Q: What does HSE give for CaPb2SnTe4 (#10)?
A: The shortest Pb–neighbor distance in the first coordination shell is 3.260 angstrom and the maximum distance from Pb to its first-shell neighbors is 3.267 angstrom.